Computed values

Calculations on Ca2HfZrSbP3 [Pm] (-0.5% biaxial strain in the (001) plane) with r²SCAN yield a maximum first-shell bond length around hafnium of 2.879 Å and a relative change in the (001) interplanar spacing of 0.393 %.
With PBEsol, we obtain for monoclinic hafnium(IV) oxide [P21/c, #14] (under biaxial strain of -1.5% in the (001) plane) a maximum first-shell bond length around hafnium of 2.232 Å and a relative change in the (001) interplanar spacing of 1.470 %.
Calculations on monoclinic HfTi4N [C2/c, #15] (under biaxial strain of +3.6% in the (010) plane) with r²SCAN yield a maximum first-shell bond length around hafnium of 3.243 Å and a relative change in the (010) interplanar spacing of -3.133 %.